First-principles data

| formula | space group | functional | result |
|---|---|---|---|
| UBr3F | C2/m | r2SCAN+D4 | unit-cell volume 593.8 Å³; number of formula units Z 4; volume per atom 29.69 Å³ |
| MgZn3Si4O12 | C2 | DFT-PBEsol | unit cell volume (40 atoms) 441.6 Å³ |
| K3(BH4)H2 | P3m1 | DFT-PBE | unit-cell volume 171.7 Å³; number of atoms in the cell 10; volume per atom 17.17 Å³ |
| SnSiC2 | Pmm2 | DFT-PBEsol | unit cell volume 58.85 Å³; number of formula units Z 1; volume per atom 14.71 Å³ |